{"formula": "Cu4TlS3", "sg": "P4/mmm, tetragonal", "xc": "r2SCAN meta-GGA", "cell volume (Z = 1) [Å³]": 140.0}
{"formula": "ScBr3", "sg": "R-3, rhombohedral", "xc": "r2SCAN+D3(BJ)", "cell volume (hexagonal axes) [Å³]": 724.5, "number of formula units Z": 6}